DFT results

1. C2H8N2 (space group P2_1/c, monoclinic): rVV10 unit cell volume (24 atoms) 166.7 Å³
2. VCoNiZn (space group P4mm, tetragonal): r2SCAN meta-GGA cell volume V 47.40 Å³, number of formula units Z 1
3. Zn7Ni (space group Fm-3m, cubic): r2SCAN meta-GGA cell volume 424.3 Å³, number of atoms in the cell 32, volume per atom 13.26 Å³
4. BaAg2NiF6 (space group P2_1/c, monoclinic): r2SCAN+U conventional cell volume 305.2 Å³, number of formula units Z 2
5. ordered TiW0.5Mo0.5C2 (space group P2/m, monoclinic): r2SCAN meta-GGA volume of the conventional unit cell (8 atoms) 81.44 Å³, volume per atom 10.18 Å³
6. Au2ZnAl (space group P-3m1, trigonal): DFT (PBE) unit cell volume 74.96 Å³, number of formula units Z 1
7. C5FeO5 (space group C2/c, monoclinic): HSE06+D3 conventional cell volume (44 atoms) 699.3 Å³
8. HfTaF6 (space group Fm-3m, cubic): DFT (PBEsol) (remark: doubtful: a missing or small moment may come from starting with too little spin, or none) unit cell volume (32 atoms) 557.6 Å³, volume per atom 17.42 Å³
9. Ba2HfSnO6 (space group P4/mmm, tetragonal): r2SCAN meta-GGA cell volume (Z = 2) 286.8 Å³
10. alpha-boron (space group R-3m, rhombohedral): r2SCAN meta-GGA unit cell volume (hexagonal axes) 259.9 Å³, number of atoms in the cell 36
11. Zr3Co2Ga4 (space group C2/m): MACE-MPA-0 (machine-learned potential) cell volume V (18 atoms) 304.4 Å³
12. RbLiCrO4 (space group P6_3, hexagonal): r2SCAN meta-GGA volume of the conventional unit cell (Z = 2) 229.0 Å³